Computed values

With r2SCAN with HSE06 band edges, we obtain for H_i in rhombohedral Li4Ta3NbO12 (space group R3) a zero-phonon energy for hole capture at a centre of charge 0 of 4.23 eV, a reorganisation energy λ for hole capture by a centre of charge 0 of 0.87 eV, a ⟨ħω⟩ (h⁺ capture, initial q = 0) of 89 meV, a lower bound on the Huang–Rhys factor S for hole capture in charge state 0 of 9.8, a classical NMP hole-capture barrier (initial charge state 0) of 3.24 eV and a photoluminescence peak energy for radiative recombination of a valence-band hole with the defect in charge state 0 of 3.36 eV. With DFT (r2SCAN), we obtain for BaY4Si5O17 (space group P21/m) an E above hull of 0.0 meV/atom, an atomization energy per atom of 6.81 eV/atom and a mass density of 4.16 g/cm3.